r²SCAN run on VPt₄ (I4/m) finished: density = 18.61 g/cm³, energy above competing phases = 51 meV/atom, cohesive energy = 5.87 eV/atom, states at Fermi level = 1.11 per eV per atom
r²SCAN run on BiCdS2Br (C2/m) finished: band centre from the valence band top (filled shells, S 3p) = -2.07 eV, electrons per atom (filled shells, Br 4p) = 5.6, band centre from the valence band top (filled shells, Br 4p) = -1.88 eV